Computed values

Task: estimate the rigid-ion Morse (force field) result for monoclinic TiSi2O6 (space group No. 5).
Answer: volume of the unit cell 258.5 Å³, number of formula units Z 2 and volume per atom 14.36 Å³

Task: estimate the r2SCAN+SOC result for HfTiZn2 (space group P4mm).
Answer: volume of the unit cell 66.92 Å³ and number of formula units Z 1

Task: estimate the r²SCAN result for rhombohedral BeAl3ZrN5 (space group No. 160).
Answer: volume of the unit cell (hexagonal axes) 314.4 Å³ and number of atoms in the cell 30

Q: What does LDA give for hexagonal Mg2CuAl (space group No. 194)?
A: The volume of the unit cell (8 atoms) is 133.4 Å³.

Q: What does r²SCAN give for cubic YScFe4 (space group No. 216)?
A: The volume of the unit cell is 374.9 Å³, the number of atoms in the cell is 24 and the volume per atom is 15.62 Å³.

Task: estimate the r²SCAN result for tetragonal Li2Sn5 (space group No. 127).
Answer: volume of the unit cell (14 atoms) 328.4 Å³

Task: estimate the r2SCAN+rVV10 result for monoclinic NaCrP2Se6 (space group No. 5).
Answer: volume of the unit cell 478.8 Å³, number of formula units Z 2 and volume per atom 23.94 Å³

Task: estimate the rVV10 result for Sn2SSe (space group Pmn21).
Answer: volume of the unit cell 219.9 Å³ and number of formula units Z 2

Q: What does LDA give for tetragonal CsMgAgTe2 (space group No. 119)?
A: The volume of the unit cell (10 atoms) is 306.5 Å³ and the volume per atom is 30.65 Å³.

Q: What does r²SCAN give for antiperovskite Ca3PbO?
A: The volume of the unit cell is 113.0 Å³, the number of formula units Z is 1 and the volume per atom is 22.59 Å³.

Q: What does rev-vdW-DF2 give for tetragonal Ti3Rh2Ag (space group No. 123)?
A: The volume of the unit cell is 92.81 Å³, the number of atoms in the cell is 6 and the volume per atom is 15.47 Å³.

Task: estimate the r²SCAN result for orthorhombic Y2AlSi2 (space group No. 71).
Answer: volume of the unit cell 203.7 Å³ and number of formula units Z 2